Calculated properties

compound & space group & functional & result \\
\hline
NaCl-type gallium(III) antimonide & - & r²SCAN & unit cell volume 189.2 Å³; number of atoms in the cell 8 \\
BaCa2P2 & No. 164 & PET-OMAD-S (machine-learned potential) & unit cell volume 149.6 Å³; number of formula units Z 1 \\
Au6Ga & No. 148 & PET-MAD-S 1.6 (machine-learned potential) & unit cell volume (hexagonal axes) 368.6 Å³; number of formula units Z 3 \\
Li4Mn3Ni3O12 & No. 2 & r2SCAN+U & unit cell volume (Z = 1) 206.1 Å³; volume per atom 9.370 Å³ \\